Simulation summary

According to r2SCAN meta-GGA, LaRu2SiAs in I4mm (+0.5% biaxial strain in the (001) plane) has an out-of-plane strain ε_⊥ for the (001) orientation of -0.481 %.